First-principles data

According to DFT-r2SCAN, CaMgPd4Sn2 in R-3m has a Fermi-level DOS including spin-orbit effects of 0.36 per eV per atom.
At the DFT-r2SCAN level, Ni2ZrGe2 in I4/mmm, tetragonal shows an electron-phonon resistivity at 300 K of 18.9 μΩ cm.